Simulation summary

| formula | symmetry | system | theory | remark | energy relative to the Fmm2 order with 33% unlike pairs [meV/atom] |
|---|---|---|---|---|---|
| intermetallic Ca8Pd5AuZn2 | Fmm2, #42 | Fmm2 configuration, 17% heteroatomic pairs | r²SCAN+SOC | doubtful: it includes the strain energy of another functional's geometry | -0.787 |